Computed values

compound; space group; theory; result
LaYPdAu; Amm2; r2SCAN; "closest La–Pd contact distance 2.91 Å; closest Pd–Au contact distance 2.99 Å; closest Y–Au contact distance 3.02 Å"
YCu6Zn6; Immm; r2SCAN; "smallest copper–copper separation d_min 2.43 Å; closest Cu–Zn contact distance 2.49 Å; smallest zinc–zinc separation d_min 2.57 Å; closest Y–Zn contact distance 2.98 Å"
KCu2MoCl8; P-1, no. 2; r2SCAN+U+rVV10; "closest Cu–Cl contact distance 2.23 Å; closest Mo–Cl contact distance 2.35 Å; closest K–Cl contact distance 3.11 Å"
Pd5CuGe; C2/c, no. 15; r2SCAN; "smallest copper–copper separation d_min 2.40 Å; closest Pd–Ge contact distance 2.41 Å"
Ce2Co3Ge5; Ibam; r2SCAN; "closest Co–Ge contact distance 2.31 Å; closest Ce–Ge contact distance 2.92 Å"
Rb2CeAg2Se4; C2/m; r2SCAN+rVV10; "closest Ag–Se contact distance 2.63 Å; closest Ce–Se contact distance 2.87 Å; closest Rb–Se contact distance 3.45 Å"
AgPd2AuO4; P2/m, no. 10; r2SCAN; "closest Au–O contact distance 2.02 Å; closest Pd–O contact distance 2.02 Å; closest Ag–O contact distance 2.25 Å"
V4CP2; P-62m, no. 189; r2SCAN; "closest V–C contact distance 2.01 Å; closest V–P contact distance 2.36 Å"